First-principles data

Within PET-OMat-S (machine-learned potential), Zr2HfO6 (C2, No. 5) is found to have a volume of the conventional unit cell of 457.0 Å³ and a number of atoms in the cell of 18.

Pt3Zn2 (R-3m, No. 166) was studied in SevenNet-0 (machine-learned potential), where its cell volume V (hexagonal axes, Z = 3) equals 227.1 Å³ and its volume per atom equals 15.14 Å³.